First-principles data

| crystal | functional | remark | formation energy [eV/atom] |
|---|---|---|---|
| amorphous Si51Ta28Sc21 oxide | DFT (r2SCAN) | a learned potential made the glass | -3.049 |
| aluminum silicon oxynitride glass (Si/(Al+Si) = 0.49, N/(N+O) = 0.28) | DFT (r2SCAN) | a learned potential made the glass | -2.410 |
| Si$_{0.42}$Mg$_{0.34}$Sc$_{0.24}$O$_{1.54}$ glass | DFT (r2SCAN) | a learned potential made the glass | -3.100 |
| amorphous Ge30Te70 | r2SCAN+D3 | a learned potential made the glass | 0.059 |
| Al$_{0.45}$Ta$_{0.37}$Si$_{0.18}$O$_{1.96}$ glass | DFT (r2SCAN) | a learned potential made the glass | -3.005 |
| Al$_{0.57}$Si$_{0.25}$Sc$_{0.18}$O$_{1.625}$ glass | DFT (r2SCAN) | a learned potential made the glass | -3.165 |